Calculated properties

F on O's site in β-TeO2 [Pbca] (site 8c at 0.21 0.08 0.67) was studied in hybrid DFT (HSE06), where its transition level above valence band (+1/-1) equals 2.65 eV and its transition level below conduction band (+1/-1) equals 0.65 eV.